First-principles data

crystal  system  functional  remark  result
Si3N4 glass  interstitial H atom, average over sites, Fermi level at the valence band maximum, referenced to the H2 molecule  r²SCAN  the same calculation in HSE06 failed its lab check in oxides; a learned potential made the glass  formation energy E^f[X^q] at q = +1 -1.27 eV; formation energy E^f[X^q] at q = 0 0.72 eV; formation energy E^f[X^q] at q = -1 2.12 eV
YO glass (atomic ratio Y:O = 40:60)  O-site Cl, site-averaged, EF at the VBM, chemical potentials referenced to molecular Cl2 and O2  HSE06  this method failed its lab check; a learned potential made the glass  formation energy E^f[X^q] at q = +1 -0.91 eV